Computed values

When BaSrSF2 [Amm2] is calculated with r²SCAN, the magnetic moment is 0.00 μB per formula unit.
We ran r2SCAN+U on Ga2O3 [C2/c] and found that its magnetic moment per formula unit is 0.00 μB.
When LiOH·H2O [Pma2] is calculated with rev-vdW-DF2, the magnetic moment per formula unit is 0.00 μB.
We ran r²SCAN on RuCu2Ag [F-43m] (remark: another spin order may be lower) and found that its net magnetic moment is 1.80 μB/formula unit.
When ScPt2Ag [Fm-3m] is calculated with GGA-PBE, the magnetic moment is 0.00 μB/formula unit.
When Sr2MnVO6 [P4/mmm] is calculated with GGA-PBEsol (remark: another spin order may be lower), the net moment is 2.98 μB/formula unit.
We ran r²SCAN on Ra3BaSi2O4 [Pmn21] and found that its magnetic moment per formula unit is 0.00 μB.
When NbV3O8 [Cm] is calculated with GGA-PBE (remark: other calculations of this phase find no net moment), the total spin moment per formula unit is 4.01 μB.
We ran GGA-PBE on Hf3NbFe8 [P3m1] and found that its magnetic moment is 11.64 μB per formula unit.
We ran r²SCAN on LaBi2O4Se [P4/mmm] and found that its net magnetic moment is 1.00 μB per formula unit.
When C2H6O6P2Pu [P21/c] is calculated with r2SCAN+rVV10, the magnetic moment is 4.00 μB/formula unit.
When ZrCr6GaSn5 [P-6m2] is calculated with GGA-PBE, the total magnetic moment is 0.00 μB/formula unit.